compound  symmetry  functional  result
Pd2TaTe3  P21/m  r²SCAN+rVV10  cell volume V 295.1 Å³; number of atoms in the cell 12
YGe3  Cmcm  r2SCAN  cell volume (Z = 4) 330.9 Å³
SnSiO4  I41md  PBE  unit-cell volume 248.3 Å³; number of formula units Z 4
CaIr3Ga4  P4/mmm  r2SCAN  unit cell volume (8 atoms) 142.8 Å³; volume per atom 17.85 Å³
ZrHfO4  Pmmn  SevenNet-0 (machine-learned potential)  unit-cell volume (12 atoms) 138.1 Å³
TiCoZnSb2  I4/mmm  r²SCAN+rVV10  unit-cell volume (20 atoms) 396.2 Å³
PtAu  Pmmn  HSE12s  volume of the unit cell (4 atoms) 65.13 Å³
Pb6AgZnLa10  P-31m  SevenNet-0 (machine-learned potential)  conventional cell volume (Z = 1) 586.7 Å³